Q: What does r2SCAN+rVV10 give for Cs2LiGaCl6 (#164)?
A: The computed band gap Eg is 4.00 eV.

Task: estimate the r²SCAN result for Sc2HfGa6 (#191).
Answer: mean imaginary part of the interband dielectric function from 800 to 2500 nm 30